compound & symmetry & system & theory & remark & result & measured \\
\hline
SnCu$_2$MgTe$_4$ & P$\bar{4}$2m & - & PET-MAD-S 1.6 (machine-learned potential) & - & volume 30.0 Å³/atom & - \\
AgSr$_2$O$_2$F & R$\bar{3}$m & - & DFT-r2SCAN & - & bulk over shear modulus 3.87; longitudinal sound speed 4.10 km/s; transverse sound speed 1.80 km/s; mean sound speed 2.03 km/s; Debye temperature 225 K; minimum lattice thermal conductivity 0.60 W/(m K) & - \\
Be-for-In substitution at the TiN/InP interface, TiN(001) ∥ InP(001) & - & 1.43×10¹⁴ per cm² & DFT-HSE06 & the Fermi level reaches a band edge; a coarse k-mesh; an idealized interface; the same calculation in r2SCAN failed its lab check on Si and Ge & shift of the electron barrier (doped less clean) 1.22 eV & - \\
SnAlCuSe$_4$ & I$\bar{4}$ & Mg dopant on an Al site & r2SCAN+rVV10 with HSE06 band edges & - & transition level above valence band (0/-1) 0.07 eV; transition level below conduction band (0/-1) 1.52 eV & - \\
wurtzite AlN & P63mc & - & B3LYP & - & calculated least direct gap 6.12 eV & band gap = 6.0 eV (hexagonal) \\
LiBa4CuC2O10 & I-42m & - & DFT-r2SCAN & - & lowest optical phonon at the zone centre (negative if imaginary) 61.64 cm⁻¹; mean electronic relative permittivity 3.652; long-wavelength refractive index (mean over directions) 1.911 & - \\
ZnTaGe$_2$ & P4/mmm & - & DFT-PBEsol & - & lowest optical phonon at the zone centre (negative if imaginary) -68.95 cm⁻¹ & - \\
ordered La$_3$Mg$_{1.5}$Zn$_{0.5}$ & P2$_1$/m & - & DFT-r2SCAN & - & mean Bader basin volume (La) 33.1 Å³; mean Bader basin volume (Mg) 28.0 Å³; mean Bader basin volume (Zn) 30.8 Å³ & - \\
ordered Zr$_2$Sn$_{0.5}$Ge$_{0.5}$ & P4/mcc & - & DFT-r2SCAN & - & nearest neighbours (Ge–Ge) 2.79 Å; nearest neighbours (Sn–Sn) 2.79 Å; nearest neighbours (Zr–Ge) 2.86 Å & - \\
Ta$_6$Mg$_3$O$_{11}$ & P$\bar{3}$m1 & - & DFT-r2SCAN & - & elastic constant (C11) 363 GPa; elastic constant (C12) 137 GPa; elastic constant (C13) 122 GPa; elastic constant (C33) 351 GPa; elastic constant (C44) 83.9 GPa; elastic constant (C14) 5.7 GPa & - \\
K3Y2ScS6 & C2/m & - & r2SCAN+rVV10 & - & vibrational free energy (50 K) 34 meV/atom; vibrational free energy (100 K) 32 meV/atom; vibrational free energy (200 K) 15 meV/atom; vibrational free energy (298 K) -11 meV/atom; vibrational free energy (600 K) -136 meV/atom; vibrational free energy (1000 K) -360 meV/atom & - \\
Al$_3$Ga$_5$N$_7$P & P3m1 & - & DFT-PBEsol & - & lowest optical phonon at the zone centre (negative if imaginary) 52.04 cm⁻¹ & - \\